orthorhombic IrCu2Al4 (Cmmm) | vdW-DF3-opt1 | cell volume: 200.3 Å³ | number of atoms in the cell: 14 | volume per atom: 14.30 Å³
tetragonal Zr2Si (I4/mcm) | r2SCAN | unit cell volume: 232.8 Å³ | number of atoms in the cell: 12
cubic CsSnCl3 (Pm-3m) | PBEsol | volume of the unit cell: 168.4 Å³ | number of atoms in the cell: 5
monoclinic Hg2Zn8S2Te3Se5 (C2) | PBEsol | unit-cell volume: 979.9 Å³ | number of atoms in the cell: 40
cubic Sr2AgAs (Fm-3m) | PBEsol+D3 | unit cell volume (Z = 4): 420.9 Å³ | volume per atom: 26.31 Å³
tetragonal BaCdPF (P4/nmm) | r2SCAN | unit cell volume: 180.0 Å³ | number of formula units Z: 2
tetragonal AsF5 (I4/m) | PET-OMat-S+D3(BJ) (machine-learned potential) | conventional cell volume (Z = 2): 164.0 Å³
isoferroplatinum (Pt3Fe) | SCAN (remark: not the ground state) | unit cell volume: 56.75 Å³ | number of atoms in the cell: 4 | volume per atom: 14.19 Å³
trigonal Sr2SF2 (P-3m1) | r2SCAN+rVV10 | cell volume: 102.0 Å³ | number of formula units Z: 1 | volume per atom: 20.41 Å³
Ba2SnTiO6 (P4/mmm) | PBE | unit cell volume (Z = 1): 141.0 Å³ | volume per atom: 14.10 Å³
monoclinic ZrO (C2/m) | MACE-MPA-0 (machine-learned potential) | unit-cell volume: 278.6 Å³ | number of formula units Z: 10
monoclinic ZrTiPt2Si4 (Pm) | PET-MAD-S 1.6 (machine-learned potential) | cell volume V (8 atoms): 120.9 Å³
tetragonal Mg16Hf15TiN32 (P-4m2) | r2SCANh | conventional cell volume: 705.9 Å³ | number of atoms in the cell: 64
L12 Pt3Zn (Pm-3m) | LDA | unit cell volume (4 atoms): 56.79 Å³
MoSi2-type Au2Al | PET-OMAD-S (machine-learned potential) | cell volume (Z = 2): 96.57 Å³
InGaPAs (Pmm2) | HSE06 | unit cell volume: 193.8 Å³ | number of atoms in the cell: 8 | volume per atom: 24.23 Å³
orthorhombic Ti2VSiP5 (Pmmn) | r2SCAN+rVV10 | volume of the conventional unit cell: 247.9 Å³ | number of atoms in the cell: 18 | volume per atom: 13.77 Å³
monoclinic YLuCo2 (Pm) | PBEsol | conventional cell volume (Z = 1): 74.03 Å³
TeSe (P212121) | PBEsol (remark: doubtful: this method may have relaxed the cell to another structure than the given one) | unit-cell volume: 455.9 Å³ | number of formula units Z: 8
orthorhombic TiGeO4 (Pmn21) | PBE | cell volume V: 122.8 Å³ | number of formula units Z: 2
InGe3N5 (Pca21) | r2SCAN | unit cell volume (36 atoms): 470.9 Å³
monoclinic MgLa2GeO6 (C2/m) | r2SCAN | unit cell volume (20 atoms): 234.6 Å³
cubic NaNi4Sb12 (Im-3) | PET-OMat-S (machine-learned potential) | volume of the conventional unit cell (34 atoms): 800.5 Å³
orthorhombic HgO | r2SCAN | unit cell volume: 133.9 Å³ | number of atoms in the cell: 8
monoclinic Cu6Cd6Al6GeS17 (Cm) | r2SCANh | volume of the conventional unit cell (72 atoms): 1489 Å³
orthorhombic Pb4Ni2W2O13 (Imm2) | PBE+U | cell volume V (Z = 2): 581.7 Å³ | volume per atom: 13.85 Å³
cubic LaGa6 (Pm-3m) | r2SCAN+rVV10 | conventional cell volume (Z = 1): 194.4 Å³ | volume per atom: 27.78 Å³
monoclinic Ca8MgPd2 (C2/m) | r2SCAN | cell volume (Z = 2): 721.4 Å³ | volume per atom: 32.79 Å³
hexagonal Ag6InSb (P-6m2) | r2SCAN | unit cell volume: 151.5 Å³ | number of atoms in the cell: 8
Hg2Zn3SSe4 (R3m) | PET-OMat-S (machine-learned potential) | unit cell volume (hexagonal axes, 30 atoms): 768.6 Å³
LiIn3As2S2 (P-4m2) | r2SCAN+rVV10 | cell volume: 201.1 Å³ | number of atoms in the cell: 8
WMoTe4 (Pmmn) | optB88-vdW | conventional cell volume: 328.8 Å³ | number of formula units Z: 2